* Ga₂AlN₃ (P6₃mc, no. 186): DFT-r2SCAN unit cell volume 132.6 Å³, number of formula units Z 2